Calculated properties

Task: estimate the MS2 result for Sc2FeCoRh2 (C2/m) (remark: another spin order may be lower).
Answer: magnetic moment 3.78 μB per formula unit

Q: What does DFT (r2SCAN) give for triclinic Cd₁₅AuO₈Te₈ (No. 1)?
A: The magnetic moment is 0.00 μB per formula unit.

Q: What does DFT (r2SCAN) give for monoclinic Li₃RuCo₂O₆ (No. 12)?
A: The magnetic moment is 0.00 μB per formula unit.

Q: What does hybrid DFT (HSE06) give for BaNi6Cr6GeO18 (R-3)?
A: The magnetic moment is 0.00 μB per formula unit.